Computed values

Formula; Symmetry; Method; Result
ferroelectric orthorhombic HfO2; -; DFT (PBE); volume of the conventional unit cell (Z = 4) 136.8 Å³
hcp Ir; -; MEAM (force field); unit cell volume (2 atoms) 28.34 Å³
cubic Li; Fm-3m, no. 225; MEAM (force field); "cell volume V 85.02 Å³; number of atoms in the cell 4"
monoclinic GeO6Si2; C2, no. 5; r2SCAN meta-GGA; "unit-cell volume (Z = 2) 233.1 Å³; volume per atom 12.95 Å³"
monoclinic Ga3Pd2Zr2; C2/m, no. 12; r2SCAN meta-GGA; "unit cell volume (Z = 2) 239.8 Å³; volume per atom 17.13 Å³"
trigonal InNSc; P-3m1, no. 164; r2SCAN meta-GGA; conventional cell volume (Z = 2) 116.5 Å³
tetragonal PRu2SiSr; I4mm, no. 107; r2SCAN meta-GGA; unit cell volume (Z = 2) 180.3 Å³
trigonal GeSi; P3m1, no. 156; PET-OMat-S (machine-learned potential); "unit cell volume 175.7 Å³; number of formula units Z 4"